Computed values

Q: What does LAK give for In₂MnHf₂S₆ (C2/m) (remark: another spin order may be lower)?
A: The net moment per formula unit is 5.01 μB.

Task: estimate the DFT (PBE) result for GdNi₂Ge₂ (I4/mmm) (remark: other calculations of this phase find no net moment).
Answer: net moment per formula unit 7.18 μB

Task: estimate the DFT (r2SCAN) result for BaSrRu2O6 (P4/mmm).
Answer: net moment per formula unit 4.18 μB

Q: What does DFT (r2SCAN) give for Y₄Co₃Zn (Pmm2)?
A: The net moment per formula unit is 0.00 μB.

Task: estimate the DFT (PBEsol) result for Hf₂Ir₂Co₂GaAl (P-4m2) (remark: other calculations of this phase find no net moment).
Answer: net moment per formula unit 1.95 μB

Task: estimate the DFT (r2SCAN) result for Mg₄Nb₂O₉ (P-3c1).
Answer: net moment per formula unit 0.00 μB

Task: estimate the PBE+U result for NaFeHfO₄ (Pmc2₁).
Answer: net moment per formula unit 0.00 μB

Task: estimate the DFT (r2SCAN) result for La₈In₂Al (C2/m).
Answer: net moment per formula unit 0.40 μB

Task: estimate the DFT (r2SCAN) result for Ni₅Al₆ (Cmcm).
Answer: net moment per formula unit 0.00 μB

Task: estimate the PBE+U result for GdRuCo₃B (P6/mmm) (remark: another spin order may be lower).
Answer: net moment per formula unit 5.65 μB

Task: estimate the HSEsol result for spinel MnFe2O4 (Fd-3m).
Answer: net moment per formula unit 5.00 μB

Q: What does DFT (PBEsol) give for Lu2CrAlO6 (P4/mmm) (remark: not the ground state)?
A: The net moment per formula unit is 3.0 μB.